DFT results

compound	symmetry	method	result
triclinic H$_{4}$SeO$_{3}$I$_{2}$	P1, #1	r²SCAN+D4	cell volume (Z = 1) 186.7 Å³; volume per atom 18.67 Å³
rhombohedral MoLi$_{3}$Se$_{3}$F$_{3}$	R3, #146	optB88-vdW	unit-cell volume (hexagonal axes, 30 atoms) 513.7 Å³; volume per atom 17.12 Å³
hexagonal SnPtMg$_{2}$	P6$_{3}$/mmc, #194	r²SCAN-L	conventional cell volume 156.7 Å³; number of formula units Z 2
rhombohedral AlIn$_{2}$MnO$_{6}$	R3, #146	CHGNet 0.3.0 (machine-learned potential)	unit-cell volume (hexagonal axes) 335.3 Å³; number of formula units Z 3; volume per atom 11.18 Å³
tetragonal AlRh$_{5}$Ti$_{4}$	P4/mmm, #123	r2SCAN meta-GGA	unit-cell volume 144.3 Å³; number of formula units Z 1
orthorhombic HgCd$_{2}$STe$_{2}$	Imm2, #44	PET-MAD-S 1.6 (machine-learned potential)	cell volume (12 atoms) 382.8 Å³; volume per atom 31.90 Å³
tetragonal SnHfO$_{4}$	P-42$_{1}$m, #113	DFT (PBEsol)	unit cell volume (12 atoms) 147.7 Å³
tetragonal Sn$_{8}$GaGe	I-4, #82	r2SCAN meta-GGA	conventional cell volume (20 atoms) 514.4 Å³; volume per atom 25.72 Å³
BaSrTi2O6	I4mm	r2SCAN meta-GGA	cell volume V (20 atoms) 249.2 Å³
Ba2Mn2SnAs4	Pm	r2SCAN meta-GGA	volume of the conventional unit cell (Z = 1) 258.0 Å³
monoclinic Hf$_{3}$Si$_{3}$SbAs$_{2}$	C2/m, #12	r2SCAN meta-GGA	unit cell volume (Z = 4) 663.5 Å³; volume per atom 18.43 Å³
orthorhombic K$_{2}$BC$_{3}$N$_{3}$	Fdd2, #43	r²SCAN+rVV10	unit cell volume 1245 Å³; number of atoms in the cell 72